We ran PET-MAD-S 1.6 (machine-learned potential) on HfWO₅ in Pmma and found that its conventional cell volume is 175.8 Å³, its number of formula units Z is 2 and its volume per atom is 12.55 Å³.
We ran r²SCAN on Ir₅Zn₂SiB₂ in P4/mbm and found that its conventional cell volume (20 atoms) is 247.8 Å³.
When Y₂OIBr in C2/m is calculated with r2SCAN+D3(BJ), the conventional cell volume is 548.6 Å³ and the number of formula units Z is 4.
We ran HSE on LaInSe2 in Pmn21 and found that its conventional cell volume (8 atoms) is 215.1 Å³.